Calculated properties

TASK run on Mg3Ga2Al (Ibam) finished: calculated band gap = 0.0 eV
HSE06 run on cesium lithium zirconium fluoride (CsLiZrF6) (P312, trigonal) finished: calculated band gap = 9.2 eV
r2SCAN run on Pb3Mg3(TeO6)(PO4)2 (P321, trigonal) finished: calculated band gap = 3.9 eV; vs lab value: band gap = 4.96 eV (trigonal)
r2SCAN run on intermetallic Rb3KZn2Pb2 (Pm, monoclinic), (001) biaxial strain, ε = -0.75% finished: calculated band gap = 0.5 eV
r2SCAN run on Si4SeS5O2 (P1, triclinic) finished: calculated band gap = 3.5 eV
r²SCAN0 run on Cd4ZnSTe4 (R3m, rhombohedral), biaxially strained by -1.5% in the (11-20) plane, cell otherwise fixed finished: calculated band gap = 2.1 eV
HSE06 run on Eu2SiO3Cl2 (I4/m, tetragonal) finished: calculated band gap = 3.0 eV
HSE06 run on rubidium praseodymium holmium telluride (Rb3Pr2HoTe6) (C2/m, monoclinic) (remark: 4f levels left out) finished: calculated band gap = 1.9 eV